| Formula | Symmetry | System | Method | Remark | Result |
|---|---|---|---|---|---|
| Nb3W5 | Im-3m | -2.4% biaxial strain in the (001) plane | PBEsol+DMFT | - | γ 9.184 mJ/(mol K²) |
| Hf$_2$Ni$_3$AuAl$_2$ | #156 | - | r2SCAN | - | energy above the convex hull 2 meV per atom; E$_{coh}$ per atom 5.31 eV per atom; D(E$_F$) 0.23 per eV per atom; bare Sommerfeld coefficient 4.32 mJ/(mol K²); density ρ 10.73 g cm⁻³; ΔH$_f$ (incl. SOC) -0.664 eV per atom |
| BaSr3Zr4O12 | Pm | - | r2SCAN | - | entropy of lattice vibrations at 50 K 36 J/(mol K); entropy of lattice vibrations at 100 K 130 J/(mol K); entropy of lattice vibrations at 200 K 322 J/(mol K); entropy of lattice vibrations at 298 K 474 J/(mol K); entropy of lattice vibrations at 600 K 786 J/(mol K); entropy of lattice vibrations at 1000 K 1032 J/(mol K) |
| NbCrPt$_6$ | #123 | - | r2SCAN | - | energy above the convex hull 0.0 meV per atom; E$_{coh}$ per atom 6.04 eV per atom; D(E$_F$) 0.64 per eV per atom; bare Sommerfeld coefficient 12.00 mJ/(mol K²); density ρ 17.83 g cm⁻³; ΔH$_f$ (incl. SOC) -0.521 eV per atom |
| Pt$_6$GaSb | #123 | - | r2SCAN | - | energy above the convex hull 47 meV per atom; E$_{coh}$ per atom 5.26 eV per atom; D(E$_F$) 0.38 per eV per atom; bare Sommerfeld coefficient 7.20 mJ/(mol K²); density ρ 17.94 g cm⁻³; ΔH$_f$ (incl. SOC) -0.288 eV per atom |
| CoGa3 | - | - | r2SCAN | - | volume change vs. the unreacted elements -10.4 %; enthalpy of formation -75.2 kJ/mol; ΔE vs. competing phases -39.6 kJ/mol; E-modulus 178 GPa; bulk elastic modulus 114 GPa; shear modulus G 72 GPa |
| NaYB$_{12}$ | #225 | - | r2SCAN | - | energy above the convex hull 0.0 meV per atom; E$_{coh}$ per atom 6.03 eV per atom; D(E$_F$) 0.04 per eV per atom; bare Sommerfeld coefficient 1.4 mJ/(mol K²); density ρ 2.87 g cm⁻³ |
| YTa$_7$O$_{19}$ (yttrium heptatantalate) | #188 | - | r2SCAN | - | mean atomic volume V$_{at}$ (T = 300 K) 12.42 Å³ per atom; density at room temperature 8.21 g cm⁻³; static bulk modulus B$_0$ 202 GPa; bulk modulus B at 0 K 199 GPa; bulk modulus B at room temperature 197 GPa; heat capacity C$_p$ at room temperature 508 J/(mol K) |
| Sr$_2$TiPd$_4$Sb$_3$ | #115 | - | r2SCAN | - | energy above the convex hull 72 meV per atom; E$_{coh}$ per atom 4.03 eV per atom; D(E$_F$) 0.50 per eV per atom; bare Sommerfeld coefficient 11.9 mJ/(mol K²); density ρ 7.48 g cm⁻³; ΔH$_f$ (incl. SOC) -0.792 eV per atom |
| Pd8ZnSe2 | Cm | - | r2SCAN | - | energy above the convex hull 67 meV per atom; E$_{coh}$ per atom 3.80 eV per atom; D(E$_F$) 0.45 per eV per atom; bare Sommerfeld coefficient 11.7 mJ/(mol K²); density ρ 10.37 g cm⁻³ |
| YAsS | #139 | - | r2SCAN | - | E$_{coh}$ per atom 5.08 eV per atom; D(E$_F$) 0.08 per eV per atom; bare Sommerfeld coefficient 0.60 mJ/(mol K²); density ρ 5.22 g cm⁻³ |
| Nb$_2$Ge | #70 | - | a learned potential, harmonic, at constant volume, without any electrons' part, on a structure that the potential relaxed and DFT didn't | - | constant-volume heat capacity C$_V$ at 298 K (MLIP, harmonic approximation) 69.6 J/(mol K) |
| Mg$_2$Pd$_6$B | #123 | - | r2SCAN | - | energy above the convex hull 68 meV per atom; E$_{coh}$ per atom 4.33 eV per atom; D(E$_F$) 0.30 per eV per atom; bare Sommerfeld coefficient 6.48 mJ/(mol K²); density ρ 8.78 g cm⁻³ |
| glassy Ge$_{0.85}$Si$_{0.1}$La$_{0.05}$O$_{1.975}$ | - | - | r2SCAN+rVV10 | a learned potential made the glass | phonon entropy at room temperature 2.29 k_B per atom; vibrational zero-point energy 80.5 meV per atom |
| ordered Al$_{0.25}$Ga$_{0.75}$N | #215 | - | r2SCAN | - | average linear thermal expansion coefficient at room temperature 3.423 ×10⁻⁶ K⁻¹; average Grüneisen parameter at room temperature 0.820; C$_p$(300 K) 33.78 J/(mol K); entropy S at T = 298.15 K 28.74 J/(mol K) |
| FeV$_2$S$_4$ | #12 | - | PBEsol+DMFT | - | γ 28.469 mJ/(mol K²) |
| CuCoAlO4 | P4122 | - | r2SCAN+U | - | C$_v$(50 K) 8.4 J/(mol K); C$_v$(100 K) 36.4 J/(mol K); C$_v$(200 K) 93.1 J/(mol K); C$_v$(298 K) 126.7 J/(mol K); C$_v$(600 K) 159.6 J/(mol K); C$_v$(1000 K) 169.4 J/(mol K) |
| MgNiSi$_2$ | #63 | - | r2SCAN | - | energy above the convex hull 64 meV per atom; E$_{coh}$ per atom 4.20 eV per atom; D(E$_F$) 0.27 per eV per atom; bare Sommerfeld coefficient 2.56 mJ/(mol K²); density ρ 4.17 g cm⁻³ |
| ZrRu$_5$Ga$_4$ | #123 | - | r2SCAN | - | energy above the convex hull 73 meV per atom; E$_{coh}$ per atom 5.25 eV per atom; D(E$_F$) 0.64 per eV per atom; bare Sommerfeld coefficient 15.0 mJ/(mol K²); density ρ 10.18 g cm⁻³ |
| Ru2Co2Ni | P2/m | -2% biaxial strain in the (001) plane | PBEsol+DMFT | - | γ 59.50 mJ/(mol K²) |
| CaLu2O4 | Cmcm | - | r2SCAN | - | entropy of lattice vibrations at 50 K 11.9 J/(mol K); entropy of lattice vibrations at 100 K 42.0 J/(mol K); entropy of lattice vibrations at 200 K 105.7 J/(mol K); entropy of lattice vibrations at 298 K 158.2 J/(mol K); entropy of lattice vibrations at 600 K 268.1 J/(mol K); entropy of lattice vibrations at 1000 K 354.2 J/(mol K) |
| TaNi$_2$B$_4$ | #71 | - | PBEsol+DMFT | - | γ 6.839 mJ/(mol K²) |
| BaCa$_2$Bi$_2$ | #164 | - | PBEsol | - | lowest q = 0 optical phonon frequency ν$_{opt}$ (minus sign if imaginary) 54.65 cm⁻¹; average linear thermal expansion coefficient at room temperature 13.90 ×10⁻⁶ K⁻¹; average Grüneisen parameter at room temperature 1.159; C$_p$(300 K) 123.50 J/(mol K); entropy S at T = 298.15 K 234.20 J/(mol K) |
| YGe$_2$ | #65 | - | r2SCAN | - | entropy of lattice vibrations at 50 K 14.7 J/(mol K); entropy of lattice vibrations at 100 K 43.8 J/(mol K); entropy of lattice vibrations at 200 K 87.0 J/(mol K); entropy of lattice vibrations at 298 K 115.2 J/(mol K); entropy of lattice vibrations at 600 K 166.5 J/(mol K); entropy of lattice vibrations at 1000 K 204.3 J/(mol K) |